Calculated properties

hexagonal HfVCS in P-6m2, #187 by vdW-DF2 → mean density of states in a window of roughly ±0.2 eV centred on EF 0.534 states/eV per atom